| Crystal | Space group | Method | Result |
|---|---|---|---|
| HgPSe3 | C2/m | PBE+D3(BJ) | cell volume 501.3 Å³; number of formula units Z 4 |
| AcPt₂Sn₂ | P2₁/m | r2SCAN meta-GGA | cell volume 236.0 Å³; number of atoms in the cell 10 |
| KAg₂CuTe₂ | C2/m | r2SCAN+rVV10 | cell volume 612.5 Å³; number of formula units Z 4 |
| Hf₅IrGa₂ | I4/mmm | r2SCAN+SOC | cell volume 296.9 Å³; number of atoms in the cell 16 |
| Mg₃NiSc₄ | Im3̄m | DFT (PBEsol) | cell volume 325.2 Å³; number of formula units Z 2 |
| Pt₂Ir₂GeSi₃ | Pm | revPBE | cell volume 123.3 Å³; number of formula units Z 1; volume per atom 15.42 Å³ |
| Zn₂GaO₂N | Cmc2₁ | r2SCAN+rVV10 | cell volume 277.4 Å³; number of formula units Z 4; volume per atom 11.56 Å³ |
| LaIrPdSb₂ | P4/nmm | r2SCAN meta-GGA | cell volume (Z = 2) 224.2 Å³ |
| NaCl-type indium monotelluride | - | r2SCAN meta-GGA | cell volume (Z = 4) 241.9 Å³ |
| TlY₂CuS₄ | Cmcm | PET-MAD-S 1.6 (machine-learned potential) | cell volume 737.4 Å³; number of atoms in the cell 32 |
| CaTaSbO₆ | F4̄3m | DFT (PBEsol) | cell volume 478.5 Å³; number of atoms in the cell 36; volume per atom 13.29 Å³ |
| Pb2SnTiO6 | R3m | MACE-MPA-0 (machine-learned potential) | cell volume (hexagonal axes, Z = 3) 405.9 Å³ |
| Cd₈S₅SeTe₂ | Pmm2 | r2SCAN meta-GGA | cell volume 450.7 Å³; number of atoms in the cell 16 |
| Na2CdCl4 | Cmmm | MACE-MPA-0 (machine-learned potential) | cell volume (Z = 2) 368.3 Å³ |
| KCu₂P | P4/nmm | HSEsol | cell volume (8 atoms) 174.5 Å³; volume per atom 21.81 Å³ |
| TiGaAl | I4₁/amd | r2SCAN meta-GGA | cell volume 369.6 Å³; number of atoms in the cell 24 |
| Ga3Al3As2PSb3 | P31m | PBE+D3(BJ) | cell volume (12 atoms) 302.8 Å³ |
| Al₃P₂As | Imm2 | r2SCAN meta-GGA | cell volume 254.9 Å³; number of atoms in the cell 12 |
| Sr₈SiGe₃O₁₆ | P1 | rigid-ion Morse (force field) | cell volume (28 atoms) 429.2 Å³; volume per atom 15.33 Å³ |
| In₃AlGa₂P₆ | P31m | r2SCAN+D3(BJ) | cell volume 272.1 Å³; number of formula units Z 1 |
| CaSbF₇ | Imma | r2SCAN meta-GGA | cell volume (Z = 4) 661.3 Å³ |
| Cs₂InCl₅ | P4/mmm | DFT (PBEsol) | cell volume (8 atoms) 278.4 Å³ |
| NaH | Fm-3m | DFT-LDA | cell volume 103.3 Å³; number of atoms in the cell 8; volume per atom 12.91 Å³ |
| Y₄PO₄Cl | P2/m | MACE-MPA-0 (machine-learned potential) | cell volume 171.1 Å³; number of formula units Z 1; volume per atom 17.11 Å³ |
| CsZnCd₃PAs₂ | Fmmm | DFT (PBEsol) | cell volume (64 atoms) 1611 Å³; volume per atom 25.18 Å³ |
| As₂S₃ (arsenic trisulfide) | C2/m | PBE+D3(BJ) | cell volume 407.7 Å³; number of atoms in the cell 20 |
| RbCdRuCl6 | C2 | r2SCAN+rVV10 | cell volume 1039 Å³; number of atoms in the cell 36 |
| C (carbon) | Fd3̄m | rev-vdW-DF2 | cell volume (8 atoms) 45.44 Å³ |
| SnGeSi₆ | R3m | GFN1-xTB (tight binding) | cell volume (hexagonal axes) 557.3 Å³; number of atoms in the cell 24 |
| Ti2TaNbCu8 | C2/m | r2SCAN meta-GGA | cell volume 316.9 Å³; number of formula units Z 2; volume per atom 13.21 Å³ |
| Sr₆Zn₃Ga₂Ge₂Se₁₆ | I2₁3 | r2SCAN+rVV10 | cell volume (116 atoms) 3068 Å³; volume per atom 26.45 Å³ |
| Zr₃TiO₈ | P4̄3m | MACE-MPA-0 (machine-learned potential) | cell volume 136.1 Å³; number of atoms in the cell 12 |